Simulation summary

## UBaNa2F8 [P1, no. 1]
r2SCAN+U results
Ba 5p electron count per atom (filled states): 5.9
centroid of the occupied Ba 5p PDOS (E_VBM = 0): -11.28 eV
U 6d electron count per atom (filled states): 1.1
centroid of the occupied U 6d PDOS (E_VBM = 0): -5.33 eV
U 5f electron count per atom (filled states): 2.6
centroid of the occupied U 5f PDOS (E_VBM = 0): -1.05 eV

## U2AgK2Se6 [C2/m, no. 12]
r2SCAN+rVV10 results
K 3p electron count per atom (filled states): 6.0
centroid of the occupied K 3p PDOS (E_VBM = 0): -14.08 eV
Ag 4d electron count per atom (filled states): 9.9
centroid of the occupied Ag 4d PDOS (E_VBM = 0): -3.47 eV
U 6d electron count per atom (filled states): 2.5
U 5f electron count per atom (filled states): 2.8

## Ti2IrGa3 [P63/mmc]
DFT-r2SCAN results
Ti 3d electron count per atom (filled states): 2.9
band center ε_3d − EF of occupied Ti states: -1.90 eV
Ir 5d electron count per atom (filled states): 8.0
band center ε_5d − EF of occupied Ir states: -3.41 eV
Ga 4s electron count per atom (filled states): 1.1
band center ε_4s − EF of occupied Ga states: -7.32 eV

## Ga2InAg2 [C2/m, no. 12]
DFT-r2SCAN results
Ga 4s electron count per atom (filled states): 1.3
band center ε_4s − EF of occupied Ga states: -6.23 eV
Ga 4p electron count per atom (filled states): 2.2
band center ε_4p − EF of occupied Ga states: -3.45 eV

## Ba6Co25S27 [P-1]
DFT-r2SCAN results
Ba 5p electron count per atom (filled states): 6.0
centroid of the occupied Ba 5p PDOS (E_VBM = 0): -13.62 eV
Co 3d electron count per atom (filled states): 7.7
centroid of the occupied Co 3d PDOS (E_VBM = 0): -2.49 eV
S 3p electron count per atom (filled states): 4.9
centroid of the occupied S 3p PDOS (E_VBM = 0): -4.56 eV

## Pd9Te4 [P2_1/c, no. 14]
DFT-r2SCAN results
Pd 4d electron count per atom (filled states): 9.3
band center ε_4d − EF of occupied Pd states: -2.92 eV
Te 5s electron count per atom (filled states): 1.7
band center ε_5s − EF of occupied Te states: -12.49 eV
Te 5p electron count per atom (filled states): 4.0
band center ε_5p − EF of occupied Te states: -4.81 eV

## Pt2CrV [Cmmm, no. 65]
DFT-r2SCAN results
V 3d electron count per atom (filled states): 3.8
band center ε_3d − EF of occupied V states: -1.70 eV
Cr 3d electron count per atom (filled states): 5.0
band center ε_3d − EF of occupied Cr states: -2.06 eV
Pt 5d electron count per atom (filled states): 8.9
band center ε_5d − EF of occupied Pt states: -4.09 eV

## InCuMg [Pnma, no. 62]
DFT-r2SCAN results
Cu 3d electron count per atom (filled states): 9.8
band center ε_3d − EF of occupied Cu states: -3.48 eV
In 5s electron count per atom (filled states): 1.5
band center ε_5s − EF of occupied In states: -5.74 eV
In 5p electron count per atom (filled states): 3.0
band center ε_5p − EF of occupied In states: -2.57 eV